{"compound": "trigonal CoNi2Be3", "space_group": "P-3m1", "system": "spin-orbit: if heavy", "method": "phonons alone in r²SCAN, at 300 K", "phonon contribution to the electrical resistivity at 300 K [μΩ·cm]": 4.45, "electronic mean free path ℓ at T = 300 K from r²SCAN, with any spin–orbit coupling correction included [nm]": 34.8}